{"formula": "CuBC4N4", "sg": "P-43m", "xc": "r2SCAN+rVV10", "density [g/cc]": 1.91, "energy above the lowest-energy combination of other phases [meV atom⁻¹]": 516, "E_coh per atom [eV/atom]": 5.82, "measured": "density = 1.849 g/cm³ (from X-ray cell)"}
{"formula": "amorphous Fe–Co–P (80 at.% Fe, 9 at.% Co and 11 at.% P)", "xc": "DFT-r2SCAN", "remark": "a learned potential made the glass", "density [g/cc]": 7.42}
{"formula": "LaCu4Ga", "sg": "Cmmm", "xc": "DFT-r2SCAN", "density [g/cc]": 7.95, "energy above the lowest-energy combination of other phases [meV atom⁻¹]": 8, "E_coh per atom [eV/atom]": 4.00, "DOS at E_F [per eV per atom]": 0.48}
{"formula": "Rh2InGa", "sg": "Fm-3m", "xc": "r2SCAN+rVV10", "density [g/cc]": 10.89, "energy above the lowest-energy combination of other phases [meV atom⁻¹]": 68, "E_coh per atom [eV/atom]": 4.90, "DOS at E_F [per eV per atom]": 0.49}
{"formula": "amorphous In–Ge–Se (8 at.% In, 20 at.% Ge and 72 at.% Se)", "xc": "r2SCAN+rVV10", "remark": "a learned potential made the glass", "density [g/cc]": 4.43}
{"formula": "NpH2", "sg": "Fm-3m", "case": "+1.6% biaxial strain in the (001) plane", "xc": "DFT-PBEsol", "remark": "not the ground state", "density [g/cc]": 11.62, "mean NN distance [Å]": 2.231, "minimum first-shell coordination distance d_min of Np [Å]": 2.231, "longest Np bond length in the first coordination shell [Å]": 2.231, "strain perpendicular to the (001) plane [%]": -2.682, "measured": "unstrained NpH2 (fluorite, Fm-3m): density = 10.41 g/cm³"}
{"formula": "Re8Al9Ge7", "sg": "P4mm", "xc": "DFT-r2SCAN", "density [g/cc]": 10.84, "energy above the lowest-energy combination of other phases [meV atom⁻¹]": 27, "E_coh per atom [eV/atom]": 5.24, "DOS at E_F [per eV per atom]": 0.26}
{"formula": "SrZnGa2Sn", "sg": "Imm2", "xc": "DFT-r2SCAN", "density [g/cc]": 6.02}
{"formula": "Zr5Ge3", "sg": "I4/mcm", "xc": "DFT-r2SCAN", "density [g/cc]": 7.13, "E_coh per atom [eV/atom]": 5.83, "DOS at E_F [per eV per atom]": 0.496, "measured": "Zr5Ge3 (Mn5Si3 type, P63/mcm): density = 7.29 g/cm³ (x-ray density)"}
{"formula": "amorphous indium gallium zinc oxide (In0.47Ga0.37Zn0.16O1.42)", "xc": "r2SCAN+rVV10", "remark": "a learned potential made the glass", "density [g/cc]": 6.103, "E-modulus [GPa]": 100.920, "average cation coordination number": 4.992, "mean bond distance [Å]": 2.047, "energy of formation from the elements [eV/atom]": -1.823}
{"formula": "amorphous Si58Ge30Zr12 oxide", "xc": "r2SCAN+rVV10", "remark": "a learned potential made the glass; the cells have voids", "density [g/cc]": 2.98}
{"formula": "BaSrGdBiO6", "sg": "P-1", "xc": "DFT-r2SCAN", "density [g/cc]": 7.27, "energy above the lowest-energy combination of other phases [meV atom⁻¹]": 13, "E_coh per atom [eV/atom]": 5.33}
{"formula": "Cs4BaSr3Sb3AsO12", "sg": "P3", "xc": "DFT-r2SCAN", "density [g/cc]": 4.89, "energy above the lowest-energy combination of other phases [meV atom⁻¹]": -3, "E_coh per atom [eV/atom]": 4.44}
{"formula": "ReBe16Sn7Ge8As32", "sg": "P-4", "xc": "DFT-r2SCAN", "density [g/cc]": 5.15, "energy above the lowest-energy combination of other phases [meV atom⁻¹]": 45, "E_coh per atom [eV/atom]": 3.55, "DOS at E_F [per eV per atom]": 0.00}
{"formula": "BaSrCrSnO6", "sg": "F-43m", "case": "-1.5% (001) biaxial strain", "xc": "DFT-r2SCAN", "density [g/cc]": 6.503, "mean NN distance [Å]": 2.106, "minimum first-shell coordination distance d_min of Sn [Å]": 2.043, "longest Sn bond length in the first coordination shell [Å]": 2.054, "strain perpendicular to the (001) plane [%]": 1.731}
{"formula": "Cs3Li2MgPSeS", "sg": "P21/m", "xc": "rev-vdW-DF2", "density [g/cc]": 3.87, "energy above the lowest-energy combination of other phases [meV atom⁻¹]": 32}